When TaCu2In [Fm-3m] (+1% biaxial strain in the (110) plane) is calculated with HSE06, the volume is 16 Å³/atom.
When TaCoNiRh [Pmmm] is calculated with r2SCAN+SOC, the orbital moments (spins along a, Co) is 0.036 μB, the orbital moments (spins along a, Rh) is 0.005 μB and the orbital moments (spins along c, Co) is 0.055 μB.
When MnRhPdIn [P21/m] is calculated with r2SCAN, the magnetic moment is 0.0 μB/atom.
When CClN [Pmmn] (at 1.5 GPa) is calculated with mBEEF, the electron effective mass is 0.92 m_e.
We ran r2SCAN on Sr5MnN5 [C2/m] and found that its volume is 21 Å³/atom.
We ran r2SCAN on the CaPtIn(100) surface [Pnma] (terminated by Ca over In) and found that its surface energy is 1.0 J/m2.
We ran r2SCAN+rVV10 on PbSnTe2 [P4/mmm] and found that its volume is 33 Å³/atom.
When a carbon atom occupying a nitrogen lattice site (CN) in ordered Ga0.25Al0.75N [Pm] (1a site at x = 0.39, y = 0, z = 1.0, growth conditions giving the lowest defect formation energy) is calculated with r2SCAN with HSE06 band edges, the formation energy with Fermi level at valence band top (charge 0) is 3.49 eV and the formation energy with Fermi level at valence band top (charge -1) is 5.15 eV.
When CuMnCr4S8 [F-43m] is calculated with r2SCAN, the formation energy is -1.0 eV/atom.
When Ta2RhAu [P4/mmm] is calculated with HSE06, the density of states within about 0.4 eV of the Fermi level is 0.470 states/eV per atom, the highest zone-centre vibration of the computed cell is 210.2 cm⁻¹ and the energy of mixing from TaRh and TaAu in the P4/mmm structure is -11.48 meV/atom.
When a nanosheet of Bi4Sb2SeTe8 is calculated with HSE06, the ionization potential is 5.5 eV.
We ran r2SCAN+rVV10 on MgScInTe3 [Cmcm] and found that its bulk over shear modulus is 2.61, its longitudinal sound speed is 2.89 km/s, its transverse sound speed is 1.45 km/s, its mean sound speed is 1.63 km/s, its Debye temperature is 156 K and its minimum lattice thermal conductivity is 0.33 W/(m K).
We ran r2SCAN+SOC on Fe3GaC [R-3m] and found that its orbital moments (spins along c, Fe) is 0.055 μB and its orbital moments (spins along a, Fe) is 0.053 μB.
We ran r2SCAN on Ta5Ga2As [Fmmm] and found that its elastic constant (C11) is 335 GPa, its elastic constant (C12) is 120 GPa, its elastic constant (C13) is 102 GPa, its elastic constant (C22) is 390 GPa, its elastic constant (C23) is 144 GPa and its elastic constant (C33) is 364 GPa.
When Ti5Rh6Sn [Immm] is calculated with r2SCAN, the states at the Fermi level per eV per atom of its element (Ti 3d) is 0.75, the states at the Fermi level per eV per atom of its element (Rh 4d) is 0.26, the states at the Fermi level per eV per atom of its element (Sn 5s) is 0.047 and the states at the Fermi level per eV per atom of its element (Sn 5p) is 0.18.
When the Zr2Pd2GaBi(001) surface [I-42d] (terminated by 2 Pd over Zr, from the bulk band edges) is calculated with r2SCAN, the surface electron affinity is 3.8 eV.
We ran r2SCAN on the Cr2Ru(100) surface [Fd-3m] and found that its surface energy is 2.5 J/m2.
When cubic U3Si is calculated with r2SCAN, the plasma frequency is 4.57 eV, the rms Fermi velocity is 3.01 ×10⁵ m/s, the resistivity times mean free path is 8.20 ×10⁻¹⁶ Ω m² and the spin polarisation of current is -37 %.
When HgInPTe [R3m] is calculated with PBEsol+D3(BJ) (remark: doubtful: it includes the strain energy of another functional's geometry), the formation energy is -0.1 eV/atom.
When the Sc2BiO(100) surface [P4/nmm] (10.5-Å-thick slab) is calculated with HSE06, the calculated band gap is 0.0 eV.
When CuAgZn6 [P4/mmm] is calculated with r2SCAN, the unscreened plasma energy of free electrons is 8.37 eV, the least unscreened plasma energy over polarisations is 8.21 eV, the lowest plasmon is 12.42 eV, the plasmonic quality −ε1/ε2 at 633 nm is 0.47, the sunlight absorbed by an opaque piece is 25 % and the daylight through a 10 nm film is 13 %.
When Y3AlO6 [Cmc21] is calculated with DD-RSH-CAM with spin-orbit coupling, the calculated band gap is 7.5 eV.
We ran r2SCAN on Li2TlPS4 [I-42m] and found that its field gradient Vzz (Li) is 0.132 ×10²¹ V/m², its field gradient's asymmetry (Li) is 0.00, its quadrupole coupling size (Li) is 0.128 MHz, its highest NQR line (Li) is 0.064 MHz, its field gradient Vzz (Tl) is 2.70 ×10²¹ V/m² and its field gradient's asymmetry (Tl) is 0.00.
We ran PBEsol on AgCd2AlSe4 [Pmm2] (remark: doubtful: it relaxed to a cell whose proportions differ from the given one's by over 8%) and found that its density of states within about 0.4 eV of the Fermi level is 0.051 states/eV per atom and its energy relative to the I-42m order is 53.04 meV/atom.
We ran r2SCAN on Ta2Pd3Pt2 [C2/m] and found that its permittivity at 633 nm (ε1) is 13 and its permittivity at 633 nm (ε2) is 25.
When Nb2Fe3Co [P63/mmc] is calculated with r2SCAN, the elastic constant (C11) is 260 GPa, the elastic constant (C12) is 105 GPa, the elastic constant (C13) is 96.2 GPa, the elastic constant (C33) is 324 GPa and the elastic constant (C44) is 72.9 GPa.
We ran PBEsol on NbAu2Zn3 [P4/mmm] and found that its density of states within about 0.2 eV of the Fermi level is 0.390 states/eV per atom, its Drude plasma energy (mean over directions) is 6.130 eV, its Drude plasma energy (in the basal plane) is 6.295 eV, its Drude plasma energy (along c) is 5.788 eV, its resistivity times mean free path, ρλ (mean over directions) is 10.22 10⁻¹⁶ Ω m² and its resistivity times mean free path, ρλ (in the basal plane) is 9.920 10⁻¹⁶ Ω m².
We ran HSE06 on LaCuSbO [P4/nmm] and found that its calculated band gap with spin-orbit coupling is 0.00 eV.
When La3Al2In4 [C2/m] is calculated with AM05, the density of states within about 0.2 eV of the Fermi level is 0.457 states/eV per atom.
We ran optB88-vdW on Sr2MoAgO6 [C2/m] (remark: doubtful: it relaxed to a cell whose proportions differ from the given one's by over 8%) and found that its formation energy is -2.5 eV/atom.
We ran DD-RSH-CAM with spin-orbit coupling on Mg2ZnO3 [P-3m1] and found that its calculated excess of the least direct gap over the band gap by DD-RSH-CAM is 0.16 eV.
When GdAlGa [P6/mmm] ((1,1) superlattice) is calculated with r2SCAN, the magnetic moment is 2.4 μB/atom.